DFT results

formula, space group, functional, total DOS at the Fermi energy calculated with SOC [per eV per atom]
orthorhombic Sc8Ru2Au, "Imm2, no. 44", r2SCAN, 0.74